DFT results

Formula & Space group & Theory & Remark & Result \\
\hline
A-type terbium(III) oxide & - & DFT (r2SCAN) & - & unit cell volume (5 atoms) 69.87 Å³ \\
B20 PtAl & P213 & EAM (force field) & - & unit cell volume (Z = 4) 122.4 Å³ \\
ZrTiSe4 & P2/m & PBE+D3(BJ) & - & unit cell volume 134.2 Å³; number of atoms in the cell 6 \\
Mn2Hf3S8 & C2/m & hybrid DFT (HSE06) & doubtful: two programs disagree under PBEsol & unit cell volume 562.4 Å³; number of formula units Z 2 \\